First-principles data

With DFT-r2SCAN, we obtain for Ag2PbInF8 (space group P-1, No. 2) an average Bader volume per Ag atom of 17.0 Å3, an average Bader volume per Pb atom of 20.6 Å3, an average Bader volume per In atom of 11.3 Å3 and an average Bader volume per F atom of 13.6 Å3.
Calculations on Sr2Zn4AlGe3 (space group P-4m2, No. 115) with DFT-r2SCAN yield an average Bader volume per Sr atom of 18.8 Å3, an average Bader volume per Zn atom of 18.0 Å3, an average Bader volume per Al atom of 16.8 Å3 and an average Bader volume per Ge atom of 24.9 Å3.
Calculations on La2Rh3CuGe4 (space group P-4m2, No. 115) with DFT-r2SCAN yield an average Bader volume per La atom of 21.0 Å3, an average Bader volume per Rh atom of 20.2 Å3, an average Bader volume per Cu atom of 14.8 Å3 and an average Bader volume per Ge atom of 17.2 Å3.
Calculations on Pd14CuGa (space group Amm2) with DFT-r2SCAN yield an average Bader volume per Pd atom of 15.1 Å3, an average Bader volume per Cu atom of 11.4 Å3 and an average Bader volume per Ga atom of 11.8 Å3.